MoSi2-type Ti2Zn (I4/mmm) by HISS => lowest optical phonon at the zone centre (negative if imaginary) 203.2 cm⁻¹
La2Cd4Zn2GaSn (C222) by PBEsol => lowest optical phonon at the zone centre (negative if imaginary) -28.40 cm⁻¹
AgSbS16F6 (C2/c), at 1 GPa by rVV10 => lowest optical phonon at the zone centre (negative if imaginary) 25.40 cm⁻¹
2H graphite (C), +1% axial strain in the [1-100] direction by LDA => lowest optical phonon at the zone centre (negative if imaginary) 45.21 cm⁻¹